Calculated properties

GePtSr2 in #11 by DFT (r2SCAN) → DOS(E_F) (with SOC) 0.25 per eV per atom
O8Sr2Ti3 in #35 by HSE06, of the electrons alone, at long wavelengths → optical birefringence 0.029, refractive index 2.165
ordered Cd0.25Mg0.75S0.5Te0.5 in #6, biaxially strained by +0.75% in the (001) plane by DFT-PBEsol (remark: doubtful) → average high-frequency dielectric constant 5.601, isotropically averaged refractive index n(λ → ∞) 2.367
W3MoTe2Se6 in P-6m2 by r2SCAN+rVV10 and r2SCAN (remark: signs depend on the cell's orientation) → piezoelectric constant d22 -0.6 pC/N
Br2H2Hf2OTe in #6 by r2SCAN+D3(BJ) → electron effective mass m* 0.79 m₀
CoSc3 in #19 by DFT (r2SCAN) → N_3d(E_F) of Sc in states/(eV·Sc atom) 0.87, N_3d(E_F) of Co in states/(eV·Co atom) 0.36
BeS2Zn in #122, for T = 600 K by DFT (r2SCAN) → median mean free path of heat-carrying phonons 93 nm, median group velocity v_g of the heat carriers 3.3 km/s, median relaxation time τ of the heat carriers 29 ps
Au12CrIn3 in #123, point defect Ag(In) (site 1 of 2), 1 in every 6 substituted by DFT-PBEsol (remark: doubtful) → ΔE_sub 0.18 eV
C18H12N2O4 in P-1 by r2SCAN+rVV10 → bulk modulus 12 GPa
V2Ru5Ir in Amm2, 193Ir Mössbauer spectrum by DFT (r2SCAN) → Ir isomer shift relative to Ir metal 1.37 mm/s
BaPdAg2In4 in R-3m by DFT (r2SCAN) → interband ε_2 at 0.5 eV 54, interband ε_2 at 0.75 eV 36, interband ε_2 at 1 eV 25, interband ε_2 at 1.25 eV 17, interband ε_2 at 1.5 eV 16, interband ε_2 at 2 eV 21
CdIO4Re in #12 by DFT (r2SCAN) → m*_h,b 1.2 m₀, hole effective mass along a 5.0 m₀
F8Rb3Ta in #186 by DFT (r2SCAN) → Rb 4p orbital occupancy per atom 6.0, occupied Rb 4p band center relative to the valence band maximum -8.03 eV, Ta 5d orbital occupancy per atom 2.0, occupied Ta 5d band center relative to the valence band maximum -5.21 eV, F 2p orbital occupancy per atom 5.6, occupied F 2p band center relative to the valence band maximum -3.24 eV
α-CaF2, Va(Ca)-H(i) complex by hybrid DFT (HSE06) (remark: the host may rearrange around v_Ca–H_i(+1); the host may rearrange around v_Ca(0)) → binding energy (isolated defects minus complex) for Va(Ca)⁰ + H(i)⁺ ⇌ (Va(Ca)-H(i))⁺ 1.35 eV
ordered AlSb0.5As0.5 in #122, point defect Va(Sb) by r2SCAN+rVV10 with HSE06 band edges (remark: further charges may be stable) → zero-phonon line (ZPL) for electron capture at q = 0 0.92 eV, Franck-Condon shift d_FC for capture of an electron by a center of charge 0 0.47 eV, average phonon energy for electron capture in charge state 0 21 meV, lower-bound Huang-Rhys factor for capture of an electron by the defect with charge 0 22.8, configuration-coordinate crossing-point barrier for electron capture by the 0 charge state 0.11 eV, peak emission energy E_em for electron capture at charge 0 (if radiative) 0.45 eV
interfacial H interstitial, NiSi(010) on Si(001), 1.69·10¹⁴ at./cm² by DFT (r2SCAN) (remark: another sort of site lies lower; an idealized interface; this method failed its lab check) → interstitial site energy in the bulk-like region of Si, referenced to the main interfacial site 1.26 eV, interstitial site energy at the interface, referenced to the main interface site 0.00 eV, E(Si site, 1st atomic layer of NiSi) − E(main interface site) -0.38 eV, interstitial site energy in the bulk-like region of NiSi, referenced to the main interfacial site 0.61 eV